Calculated properties

TiNbO3N (space group P21) by DD-RSH-CAM with spin-orbit coupling -> computed bandgap 3.6 eV
Na2CdGe2Se6 (space group Cc), on the r2SCAN+rVV10 structure by r2SCANh -> computed bandgap 2.5 eV
bromine chloride (BrCl) (space group Cmcm, orthorhombic), biaxial ε_∥ = +0.5%, (100) plane by LDA (VWN) -> computed bandgap 1.7 eV
C8H6O4S2W (space group P-1, triclinic) by r2SCAN+D3(BJ) -> computed bandgap 2.0 eV
Na2Be4(B2O5)(BO3)2 (space group P1, triclinic) by PBE0 -> computed bandgap 7.6 eV
Be8CoIrAl2 (space group P-4m2, tetragonal), ε_[100] = -1%, uniaxial by GGA-PBEsol -> computed bandgap 0.4 eV
LaPdHg (space group P-62m) by r²SCAN -> computed bandgap 0.0 eV
UNp2HfN4 (space group P2/m, monoclinic) by HSE -> computed bandgap 0.0 eV
Ca3Mn3N5 (space group P-1, triclinic) by HSE -> computed bandgap 1.3 eV
NaRbZnS2 (space group P3m1) by DFT-LDA -> computed bandgap 0.8 eV
TiAl5 (space group C2/m), on the lattice of NiAl5 by HSE -> computed bandgap 0.0 eV
C34H26O4 (space group P-1, triclinic) by r2SCAN+rVV10 -> computed bandgap 1.2 eV